Simulation summary

- CsKHfSe3 (space group C2/c): r²SCAN+rVV10 cell volume per atom 34.0 Å³ per atom
- hexagonal La2O3 (space group P-3m1), F on O's site next to a vacancy of La: HSE06 (remark: F_O–v_La can rearrange into a lower defect) binding energy E<sub>b</sub> (Fermi level in the middle of the gap, positive = bound) 0.62 eV, binding energy E<sub>b</sub> (Fermi level at the conduction band minimum, positive = bound) 0.19 eV
- tetragonal AuAgBi<sub>4</sub> (space group No. 123): vdW-DF-cx lowest optical-branch frequency at the BZ center (negative for an imaginary mode) 45.56 1/cm
- trigonal InGa<sub>5</sub>P<sub>2</sub>As<sub>4</sub> (space group No. 156): MACE-MPA-0 (machine-learned potential) bulk modulus B 66 GPa
- trigonal nickel trichloride (space group No. 149): HSE06 calculated bandgap 1.77 eV
- Be4Ni3Al5O16 (space group P1): HSE06 (remark: the magnetic order is undecided) site magnetic moment (max.) 0.91 Bohr magnetons, magnetization 0.15 T, energy by which FM order is favored over the best competing order 0.0 meV per magnetic atom
- Ag6TaNbTe8 (space group P-4m2): r²SCAN+rVV10 bulk modulus B 23 GPa
- orthorhombic BaSrSiO<sub>4</sub> (space group No. 19), at a temperature of 600 K: r2SCAN phononic part of the thermal conductivity for heat flow along the crystallographic a axis 1.0 W/(m·K), b-axis lattice thermal conductivity 1.2 W/(m·K), lattice thermal conductivity κ<sub>l</sub> in the c direction 0.97 W/(m·K)
- 1L-WS<sub>2</sub>/CuZn(110): r²SCAN+rVV10 W<sub>ad</sub> (unrelaxed) 0.503 J m-2, interlayer distance 2.60 angstrom, WF of the contact 4.74 eV, VL shift on addition of the two-dimensional layer -0.335 eV
- HfCeK2S4 (space group P2/m): r²SCAN+rVV10 maximum local spin magnetic moment μ<sub>spin</sub> within a sphere 0.99 Bohr magnetons
- rhombohedral CaLa<sub>2</sub>Ni<sub>6</sub>Pt<sub>3</sub> (space group No. 166): r2SCAN m(La) -0.06 Bohr magnetons, m(Ni) 0.34 Bohr magnetons
- orthorhombic ZrPd (space group No. 63): rVV10 length of lattice vector a 3.380 angstrom, b lattice parameter 10.477 angstrom, lattice parameter c 4.433 angstrom
- triclinic K<sub>2</sub>CaV<sub>2</sub>O<sub>7</sub> (space group No. 2): r2SCAN elastic constant C<sub>44</sub> 21.8 GPa, elastic constant C<sub>55</sub> 28.0 GPa, elastic constant C<sub>66</sub> 19.6 GPa, elastic constant C<sub>14</sub> -1.6 GPa, elastic constant C<sub>15</sub> -4.7 GPa, elastic constant C<sub>16</sub> -9.5 GPa
- monoclinic Ba<sub>2</sub>TcH<sub>7</sub> (space group No. 8): PBEsol lowest optical-branch frequency at the BZ center (negative for an imaginary mode) 58.70 1/cm
- orthorhombic CsRb<sub>2</sub>CaBr<sub>5</sub> (space group No. 71): r²SCAN+rVV10 n(Cs 5p) per atom summed over filled states 6.0, DOS-weighted average of E − E<sub>VBM</sub> over occupied Cs 5p states -6.86 eV, n(Rb 4p) per atom summed over filled states 6.0, DOS-weighted average of E − E<sub>VBM</sub> over occupied Rb 4p states -9.22 eV, n(Br 4p) per atom summed over filled states 5.8, DOS-weighted average of E − E<sub>VBM</sub> over occupied Br 4p states -0.99 eV
- orthorhombic BaLuCuSe<sub>2</sub>S (space group No. 63): r2SCAN n(Ba 5p) per atom summed over filled states 6.0, DOS-weighted average of E − E<sub>VBM</sub> over occupied Ba 5p states -13.13 eV, n(Lu 5d) per atom summed over filled states 2.0, n(Lu 4f) per atom summed over filled states 14, DOS-weighted average of E − E<sub>VBM</sub> over occupied Lu 4f states -4.81 eV, n(Cu 3d) per atom summed over filled states 9.7